First-principles data

Formula  Symmetry  System  Functional  Result
BaYMn4P4  P4/mmm, no. 123  under an applied pressure of 3 GPa  PBEsol+DMFT  Sommerfeld coefficient γ 86.55 mJ/(mol K²)
Gd3Mg3PtGe2  P-62m, no. 189  -  r²SCAN  energy above the convex hull 0.0 meV per atom; cohesive energy 4.27 eV atom⁻¹; total density of states (TDOS) at EF 0.42 per eV per atom; unrenormalised electronic heat capacity coefficient 9.00 mJ/(mol K²); density ρ 7.41 g/cm3; ΔEf with SOC -0.865 eV atom⁻¹
HfMn2Ge2  I4/mmm  -  r²SCAN  energy above the convex hull 110 meV per atom; cohesive energy 4.45 eV atom⁻¹; total density of states (TDOS) at EF 0.46 per eV per atom; unrenormalised electronic heat capacity coefficient 5.40 mJ/(mol K²); density ρ 9.34 g/cm3; ΔEf with SOC -0.329 eV atom⁻¹
Nd3NbO7  Pnma  -  r²SCAN  constant-volume heat capacity (Cv, 50 K) 42 J/(mol K); constant-volume heat capacity (Cv, 100 K) 101 J/(mol K); constant-volume heat capacity (Cv, 200 K) 183 J/(mol K); constant-volume heat capacity (Cv, 298 K) 221 J/(mol K); constant-volume heat capacity (Cv, 600 K) 258 J/(mol K); constant-volume heat capacity (Cv, 1000 K) 268 J/(mol K)